Simulation summary

formula & symmetry & functional & magnitude of e²qQ/h at the V site [MHz] & highest zero-field quadrupole resonance frequency of the V nuclei [MHz] & main component V$_{zz}$ of the EFG tensor at Ga [×10²¹ V/m²] & EFG asymmetry (Ga) & magnitude of e²qQ/h at the Ga site [MHz] & highest zero-field quadrupole resonance frequency of the Ga nuclei [MHz] \\
\hline
ZrV$_2$Ga$_4$ & I4/mmm & r²SCAN & 5.24 & 1.12 & -5.65 & 0.38 & 23.4 & 12.0 \\